First-principles data

| compound | space group | functional | result |
|---|---|---|---|
| orthorhombic TiCl$_2$Br$_2$ | Cmmm | PET-MAD-S 1.6+D3(BJ) (machine-learned potential) | unit cell volume (10 atoms) 350.5 Å³ |
| BaSrCaPbSe4 | P1 | r2SCAN | conventional cell volume 741.3 Å³; number of formula units Z 3; volume per atom 30.89 Å³ |
| monoclinic intermetallic Ca$_8$Ag$_2$Au | C2/m | r2SCAN | volume of the conventional unit cell 754.8 Å³; number of atoms in the cell 22 |
| orthorhombic SbGaS$_2$Te | Imm2 | PET-OMAD-S (machine-learned potential) | volume of the unit cell 589.1 Å³; number of formula units Z 4; volume per atom 29.45 Å³ |